First-principles data

We ran r2SCAN+rVV10 on AlSeF$_7$ in P$\bar{1}$, no. 2 and found that its net magnetic moment is 0.00 μB/formula unit.

We ran r2SCAN+D4 on LBO in P1, no. 1 and found that its magnetic moment is 0.00 μB/formula unit.

We ran r2SCAN on KNpVO$_6$ in C2, no. 5 and found that its magnetic moment is 1.00 μB per formula unit.

When MnRhCuAu in I$\bar{4}$m2, no. 119 is calculated with r2SCAN, the magnetic moment is 0.00 μB/formula unit.

We ran r2SCAN+rVV10 on 1T-chromium diselenide and found that its total magnetic moment is 2.31 μB/formula unit.

When RaHfSe$_3$ in C2/m, no. 12 is calculated with r2SCAN+rVV10, the total spin moment per formula unit is 0.00 μB.

When ReCoBe in Imma, no. 74 is calculated with r2SCAN, the net magnetic moment is 0.89 μB/formula unit.

We ran r2SCAN on AlBN$_2$ in P2$_1$/c, no. 14 and found that its magnetic moment is 0.00 μB/formula unit.

When BiMnTe$_3$ in C2/m, no. 12 is calculated with optB88-vdW, the magnetic moment per formula unit is 0.00 μB.

When Sr$_2$Pd$_2$FeRuGe$_4$ in C222, no. 21 is calculated with PBEsol (remark: doubtful), the net moment is 0.00 μB/formula unit.

When MoAu$_7$ in Im$\bar{3}$m, no. 229 is calculated with PBEsol (remark: another spin order may be lower), the total magnetic moment is 3.51 μB/formula unit.

We ran r2SCAN on MnSc$_2$Mo$_2$O$_{12}$ in Pbcn, no. 60 (remark: the magnetic order is undecided) and found that its magnetic moment per formula unit is 1.00 μB.